NaAgS [Cmme]
functional: r²SCAN
unit cell volume (12 atoms): 287.9 Å³

Nb12In3Sn [#47]
functional: r²SCAN
volume of the unit cell: 299.0 Å³
number of atoms in the cell: 16
volume per atom: 18.69 Å³

Ba2PtH6 [#225]
functional: r²SCAN
cell volume: 536.8 Å³
number of formula units Z: 4

Ag2SnTe2 [#6]
functional: r2SCAN+rVV10
cell volume (5 atoms): 138.9 Å³

TaCoNi2Al4 [P4/mmm]
functional: r²SCAN
cell volume (8 atoms): 104.5 Å³
volume per atom: 13.06 Å³

CsHgInF6 [#149]
functional: HSE
conventional cell volume: 197.0 Å³
number of formula units Z: 1

Pd2Fe3Ni2 [#160]
functional: GGA-PBEsol
cell volume V (hexagonal axes): 256.4 Å³
number of atoms in the cell: 21
volume per atom: 12.21 Å³

Ag2CuSn [#11]
functional: GGA-PBEsol
unit cell volume (Z = 2): 133.2 Å³
volume per atom: 16.65 Å³

Ti5Te8 [#12]
functional: r2SCAN+rVV10
unit cell volume (Z = 2): 671.3 Å³

Zr3TiN2 [Pm]
functional: GGA-PBEsol
unit cell volume: 177.7 Å³
number of atoms in the cell: 12

Cd6S3SeTe2 [#156]
functional: GGA-PBEsol
unit cell volume (12 atoms): 340.1 Å³

CsBaBi [#129]
functional: PET-OMAD-S (machine-learned potential)
unit-cell volume: 319.4 Å³
number of formula units Z: 2

lanthanum trihydride [#225]
functional: PET-OMat-S (machine-learned potential)
cell volume (Z = 4): 172.8 Å³
volume per atom: 10.80 Å³

Cs2CoSiO4 [#82]
functional: r2SCAN+U
unit cell volume (16 atoms): 275.7 Å³
volume per atom: 17.23 Å³

PrZn2Ga2 [I4/mmm]
functional: r²SCAN
unit-cell volume: 189.7 Å³
number of formula units Z: 2

Rb4PtBi2 [#12]
functional: r2SCAN+rVV10
volume of the unit cell (Z = 2): 543.8 Å³

Al6P3As2Sb [#8]
functional: r²SCAN
unit cell volume: 542.5 Å³
number of atoms in the cell: 24
volume per atom: 22.60 Å³

epsilon-dititanium nitride [#136]
functional: r2SCAN+rVV10
volume of the unit cell: 73.20 Å³
number of formula units Z: 2

NbRh8 [#139]
functional: r2SCAN+SOC
unit cell volume (18 atoms): 253.9 Å³

Ca2RhIrGa [Imm2]
functional: r²SCAN
conventional cell volume (Z = 2): 203.2 Å³

LaPd2As2 [I4/mmm]
functional: GGA-PBEsol
conventional cell volume: 190.2 Å³
number of formula units Z: 2

NbVO4 [I41md]
functional: r2SCAN+U
unit-cell volume: 266.2 Å³
number of formula units Z: 4
volume per atom: 11.09 Å³

zinc thioaluminate [#111]
functional: LDA+U
unit-cell volume (Z = 1): 135.2 Å³
volume per atom: 19.32 Å³

BaZn8 [#225]
functional: r²SCAN
cell volume (36 atoms): 674.6 Å³